r²SCAN run on tetragonal Rb2KScF6 finished: unit cell volume = 363.3 Å³, number of atoms in the cell = 20
PET-OMat-S (machine-learned potential) run on Ni2TeCS2 in P21 finished: unit cell volume (Z = 2) = 188.2 Å³
non-SCC DFTB (tight binding) run on C in R-3 finished: volume of the unit cell (hexagonal axes, 24 atoms) = 138.1 Å³
HSE run on gahnite (zinc aluminate) finished: cell volume V (Z = 8) = 527.6 Å³
r²SCAN run on ZrSnS2 in R-3m finished: unit cell volume (hexagonal axes, 12 atoms) = 289.0 Å³
GGA-PBEsol run on Ta2AsP in Pmc2_1 finished: unit cell volume = 132.1 Å³, number of atoms in the cell = 8
MACE-MPA-0 (machine-learned potential) run on Ca2In6Cd in P-3m1 finished: cell volume (Z = 1) = 247.3 Å³
r²SCAN run on Pb6CdSe7 in I4/mmm finished: unit cell volume (Z = 2) = 803.7 Å³
GGA-PBEsol run on TaMoN2 in P-6m2 finished: cell volume (4 atoms) = 41.08 Å³
GGA-PBEsol run on LaTiO3 (lanthanum titanium trioxide) in P3m1 finished: unit-cell volume (Z = 1) = 64.23 Å³, volume per atom = 12.85 Å³
SevenNet-0 (machine-learned potential) run on GdRu2GeSi in I4mm finished: cell volume = 177.0 Å³, number of formula units Z = 2
GGA-PBEsol run on Sr4AgAuO4F2 in C2/m finished: unit-cell volume (24 atoms) = 452.4 Å³, volume per atom = 18.85 Å³
optB88-vdW run on CaRu2Ge2 in I4/mmm finished: unit cell volume = 186.7 Å³, number of formula units Z = 2
HSE run on InGa3P4 in P3m1 finished: unit cell volume (8 atoms) = 173.5 Å³
r2SCAN+U run on LiFeSi2O6 in I-42d finished: volume of the conventional unit cell = 504.4 Å³, number of formula units Z = 4
GGA-PBEsol run on Cu5Sn in Cmmm finished: unit-cell volume (12 atoms) = 156.1 Å³, volume per atom = 13.00 Å³
GGA-PBEsol run on TiAlO3 in R3c finished: volume of the unit cell (hexagonal axes, 30 atoms) = 283.0 Å³
GGA-PBEsol run on Al3Te2 in R-3m finished: unit cell volume (hexagonal axes, Z = 3) = 353.9 Å³
HSE run on FrGaS2 in C2/c finished: unit-cell volume (Z = 4) = 533.0 Å³
HSE run on Y5ScIn2O2 in Amm2 finished: unit-cell volume = 438.3 Å³, number of atoms in the cell = 20
rev-vdW-DF2 run on HgTcF6 in C2/m finished: cell volume = 247.3 Å³, number of atoms in the cell = 16
GGA-PBEsol run on Fe4SbAs in P4mm finished: conventional cell volume (6 atoms) = 81.57 Å³
r2SCAN+rVV10 run on C8H8HoNO9 in P-1 finished: cell volume (Z = 2) = 519.5 Å³
r²SCAN run on In3AlP4 in Cmmm finished: unit cell volume (16 atoms) = 313.8 Å³, volume per atom = 19.62 Å³